Simulation summary

Calculations on MnNi6Ga5 in Cmmm with r2SCAN yield a distance to the convex hull of 31 meV/atom, an E_coh per atom of 4.15 eV per atom, an electronic DOS g(E_F) of 0.44 per eV per atom, a bare electronic specific heat coefficient γ of 12.5 mJ/(mol K²) and a ρ_calc of 8.73 g/cm³.

Calculations on RhGa3 in Cmcm with r2SCAN yield a distance to the convex hull of 0.0 meV/atom, an E_coh per atom of 3.94 eV per atom, an electronic DOS g(E_F) of 0.30 per eV per atom, a bare electronic specific heat coefficient γ of 2.88 mJ/(mol K²) and a ρ_calc of 8.33 g/cm³.

With r2SCAN, we obtain for tetragonal CeNiSi in I4₁md, #109 a distance to the convex hull of 4 meV/atom, an E_coh per atom of 5.17 eV per atom, an electronic DOS g(E_F) of 1.29 per eV per atom, a bare electronic specific heat coefficient γ of 9.12 mJ/(mol K²) and a ρ_calc of 6.65 g/cm³.

With r2SCAN, we obtain for orthorhombic Ce₂Ni₂Sn in Immm, #71 a distance to the convex hull of 53 meV/atom, an E_coh per atom of 4.60 eV per atom, an electronic DOS g(E_F) of 1.20 per eV per atom, a bare electronic specific heat coefficient γ of 14.15 mJ/(mol K²), a ρ_calc of 8.12 g/cm³ and a formation enthalpy with spin-orbit coupling of -0.502 eV per atom.

With r2SCAN, we obtain for tetragonal Ge₃La₂MnPt₄ in P4̄m2, #115 a distance to the convex hull of 38 meV/atom, an E_coh per atom of 5.54 eV per atom, an electronic DOS g(E_F) of 0.43 per eV per atom, a bare electronic specific heat coefficient γ of 10.1 mJ/(mol K²), a ρ_calc of 11.32 g/cm³ and a formation enthalpy with spin-orbit coupling of -0.982 eV per atom.

With r2SCAN, we obtain for tetragonal Ge₄InSr₂Zn₃ in P4̄m2, #115 a distance to the convex hull of 36 meV/atom, an E_coh per atom of 2.98 eV per atom, an electronic DOS g(E_F) of 0.17 per eV per atom, a bare electronic specific heat coefficient γ of 4.1 mJ/(mol K²) and a ρ_calc of 5.98 g/cm³.

With r2SCAN, we obtain for YZr2Co2 in I4/mmm a distance to the convex hull of 156 meV/atom, an E_coh per atom of 5.09 eV per atom, an electronic DOS g(E_F) of 0.55 per eV per atom, a bare electronic specific heat coefficient γ of 6.45 mJ/(mol K²) and a ρ_calc of 6.60 g/cm³.

With r2SCAN, we obtain for orthorhombic Ca₃Cu₂Ni in Pnma, #62 a distance to the convex hull of 26 meV/atom, an E_coh per atom of 3.20 eV per atom, an electronic DOS g(E_F) of 0.54 per eV per atom, a bare electronic specific heat coefficient γ of 7.68 mJ/(mol K²) and a ρ_calc of 3.64 g/cm³.

Calculations on Ba2Zn5Si3 in P4mm with r2SCAN yield a distance to the convex hull of 31 meV/atom, an E_coh per atom of 2.87 eV per atom, an electronic DOS g(E_F) of 0.26 per eV per atom, a bare electronic specific heat coefficient γ of 6.1 mJ/(mol K²) and a ρ_calc of 5.50 g/cm³.

With r²SCAN+rVV10, we obtain for orthorhombic AmFrSe₃Zn in Cmcm, #63 a distance to the convex hull of 0.0 meV/atom, an electronic DOS g(E_F) of 0.38 per eV per atom, a bare electronic specific heat coefficient γ of 5.46 mJ/(mol K²), a ρ_calc of 6.77 g/cm³ and a formation enthalpy with spin-orbit coupling of -1.470 eV per atom.

With r2SCAN, we obtain for monoclinic Ga₂InS₆Sn in C2/c, #15 a distance to the convex hull of 86 meV/atom, an E_coh per atom of 3.55 eV per atom, an electronic DOS g(E_F) of 0.22 per eV per atom, a bare electronic specific heat coefficient γ of 5.1 mJ/(mol K²), a ρ_calc of 4.20 g/cm³ and a formation enthalpy with spin-orbit coupling of -0.643 eV per atom.

With r2SCAN, we obtain for rhombohedral Ca₃Ga₂Pd₇ in R3̄m, #166 a distance to the convex hull of 6 meV/atom, an E_coh per atom of 4.15 eV per atom, an electronic DOS g(E_F) of 0.33 per eV per atom, a bare electronic specific heat coefficient γ of 9.2 mJ/(mol K²) and a ρ_calc of 7.55 g/cm³.

With r²SCAN+rVV10, we obtain for monoclinic CSe₂Te₃Y₆ in C2/m, #12 a distance to the convex hull of 3 meV/atom, an E_coh per atom of 5.52 eV per atom, an electronic DOS g(E_F) of 0.40 per eV per atom, a bare electronic specific heat coefficient γ of 11.4 mJ/(mol K²), a ρ_calc of 6.01 g/cm³ and a formation enthalpy with spin-orbit coupling of -1.620 eV per atom.

Calculations on tetragonal Al₂ScZr₂ in P4/mbm, #127 with r2SCAN yield a distance to the convex hull of 61 meV/atom, an E_coh per atom of 4.93 eV per atom, an electronic DOS g(E_F) of 1.09 per eV per atom, a bare electronic specific heat coefficient γ of 12.80 mJ/(mol K²) and a ρ_calc of 4.49 g/cm³.

Calculations on monoclinic Au₆BiPd₂ in C2/m, #12 with r2SCAN yield a distance to the convex hull of 62 meV/atom, an E_coh per atom of 3.49 eV per atom, an electronic DOS g(E_F) of 0.32 per eV per atom, a bare electronic specific heat coefficient γ of 6.84 mJ/(mol K²), a ρ_calc of 16.43 g/cm³ and a formation enthalpy with spin-orbit coupling of -0.020 eV per atom.

With r2SCAN, we obtain for tetragonal AsGeRu₂Sr in I4mm, #107 a distance to the convex hull of 0.0 meV/atom, an E_coh per atom of 4.90 eV per atom, an electronic DOS g(E_F) of 0.46 per eV per atom, a bare electronic specific heat coefficient γ of 5.50 mJ/(mol K²) and a ρ_calc of 7.56 g/cm³.

Calculations on rhombohedral CoFe₆Pd in R3̄m, #166 with r2SCAN yield a distance to the convex hull of 46 meV/atom, an E_coh per atom of 4.66 eV per atom, an electronic DOS g(E_F) of 0.34 per eV per atom, a bare electronic specific heat coefficient γ of 6.32 mJ/(mol K²) and a ρ_calc of 8.53 g/cm³.

Calculations on Y4Ru3Pt in Pmmm with r2SCAN yield a distance to the convex hull of 15 meV/atom, an E_coh per atom of 5.70 eV per atom, an electronic DOS g(E_F) of 0.47 per eV per atom, a bare electronic specific heat coefficient γ of 8.80 mJ/(mol K²), a ρ_calc of 8.92 g/cm³ and a formation enthalpy with spin-orbit coupling of -0.563 eV per atom.

Calculations on orthorhombic Cu₂ScSi in Cmcm, #63 with r2SCAN yield a distance to the convex hull of 55 meV/atom, an E_coh per atom of 4.59 eV per atom, an electronic DOS g(E_F) of 0.39 per eV per atom, a bare electronic specific heat coefficient γ of 3.68 mJ/(mol K²) and a ρ_calc of 5.74 g/cm³.

Calculations on tetragonal Ge₄Ni₃PtY₂ in P4̄m2, #115 with r2SCAN yield a distance to the convex hull of 3 meV/atom, an E_coh per atom of 5.12 eV per atom, an electronic DOS g(E_F) of 0.42 per eV per atom, a bare electronic specific heat coefficient γ of 9.9 mJ/(mol K²), a ρ_calc of 8.56 g/cm³ and a formation enthalpy with spin-orbit coupling of -0.775 eV per atom.

With r²SCAN+rVV10, we obtain for Cm4BCl5 in C2/m a distance to the convex hull of 16 meV/atom, an E_coh per atom of 4.78 eV per atom, an electronic DOS g(E_F) of 0.11 per eV per atom, a bare electronic specific heat coefficient γ of 0.31 ×10⁻⁴ k_B/K per atom, a ρ_calc of 7.60 g/cm³ and a total magnetization of 0.00 μB per formula unit.

With r2SCAN, we obtain for Mg5Ag6In in Immm a distance to the convex hull of 0.0 meV/atom, an E_coh per atom of 2.55 eV per atom, an electronic DOS g(E_F) of 0.25 per eV per atom, a bare electronic specific heat coefficient γ of 7.1 mJ/(mol K²) and a ρ_calc of 6.70 g/cm³.

With r2SCAN, we obtain for VPd3Pt in Cmcm a distance to the convex hull of 15 meV/atom, an E_coh per atom of 4.84 eV per atom, an electronic DOS g(E_F) of 0.86 per eV per atom, a bare electronic specific heat coefficient γ of 10.20 mJ/(mol K²), a ρ_calc of 12.81 g/cm³ and a formation enthalpy with spin-orbit coupling of -0.308 eV per atom.

With r2SCAN, we obtain for CuAu7Al2 in I4/mmm a distance to the convex hull of 36 meV/atom, an E_coh per atom of 3.69 eV per atom, an electronic DOS g(E_F) of 0.31 per eV per atom, a bare electronic specific heat coefficient γ of 7.3 mJ/(mol K²), a ρ_calc of 14.19 g/cm³ and a formation enthalpy with spin-orbit coupling of -0.192 eV per atom.